DFT results

rhombohedral C2NbV2 (R-3m) was studied in BEEF-vdW, where its unit cell volume (hexagonal axes, Z = 3) equals 168.4 Å³ and its volume per atom equals 11.22 Å³.
Within r²SCAN, orthorhombic AsSY (Pnma) is found to have a volume of the unit cell of 253.6 Å³ and a number of formula units Z of 4.
layered antiperovskite Br3Li7O2 (I4/mmm) was studied in r²SCAN, where its volume of the conventional unit cell (24 atoms) equals 334.1 Å³.
cubic Al2Dy6O (Fm-3m) was studied in r²SCAN, where its volume of the conventional unit cell equals 894.7 Å³ and its number of atoms in the cell equals 36.
Within r²SCAN, orthorhombic Hg3Mg2SSeTe3 (C2221) is found to have a unit cell volume (40 atoms) of 1264 Å³.
Within HISS, monoclinic Ag7Pt (C2/m) is found to have a cell volume (16 atoms) of 276.2 Å³.
Within r²SCAN, orthorhombic Br2ClLi3 (Imm2) is found to have a unit cell volume of 280.8 Å³ and a number of formula units Z of 2.
Within r²SCAN, monoclinic GaLiSTe (Cc) is found to have a unit cell volume of 394.5 Å³ and a number of atoms in the cell of 16.
monoclinic Li2S2SeU (C2/m) was studied in r²SCAN, where its unit cell volume equals 507.1 Å³ and its number of atoms in the cell equals 24.
double perovskite MnNiO6Tb2 was studied in r²SCAN+U, where its unit cell volume (Z = 2) equals 218.0 Å³.
monoclinic HfN3NbTi (C2) was studied in PET-OMAD-S (machine-learned potential), where its cell volume V (Z = 2) equals 125.6 Å³.
Within r²SCAN+SOC, A15 triniobium germanide is found to have a volume of the conventional unit cell (Z = 2) of 136.4 Å³.
Within r²SCAN, Hg4P6N12S (I-43m) is found to have a volume of the conventional unit cell (Z = 2) of 619.8 Å³ and a volume per atom of 13.47 Å³.
orthorhombic HfN2Zn (Pna21) was studied in HSE06, where its cell volume V (Z = 4) equals 215.8 Å³ and its volume per atom equals 13.49 Å³.
Within PBEsol, orthorhombic AuBaSi (Pmma) is found to have a unit cell volume of 156.8 Å³, a number of atoms in the cell of 6 and a volume per atom of 26.13 Å³.
C14 Cr2Ta was studied in PBE, where its unit cell volume (Z = 4) equals 166.6 Å³.
tetragonal CuNi (P4/nmm) was studied in PET-OMat-S (machine-learned potential), where its cell volume V (4 atoms) equals 44.87 Å³ and its volume per atom equals 11.22 Å³.
triclinic MoTaW8 (P-1) was studied in BEEF-vdW, where its cell volume (10 atoms) equals 163.4 Å³.
Within rVV10, tetragonal AuSn (P4/mmm) is found to have a conventional cell volume (2 atoms) of 46.02 Å³.
monoclinic AuBa6NP2 (P21/c) was studied in r²SCAN+rVV10, where its cell volume (20 atoms) equals 679.2 Å³ and its volume per atom equals 33.96 Å³.
rhombohedral FeNiPd3Zr (R3m) was studied in EAM (force field), where its volume of the unit cell (hexagonal axes) equals 270.4 Å³, its number of formula units Z equals 3 and its volume per atom equals 15.02 Å³.
Within r²SCAN+D4, LaAg(IO3)4 (Cc) is found to have a unit cell volume of 2311 Å³ and a number of atoms in the cell of 144.
Within optB86b-vdW, Td-tantalum iridium tetratelluride is found to have a volume of the conventional unit cell of 631.9 Å³ and a number of atoms in the cell of 24.
tetragonal Ba2CuN3Zr (P4mm) was studied in r²SCAN, where its conventional cell volume (Z = 2) equals 268.7 Å³.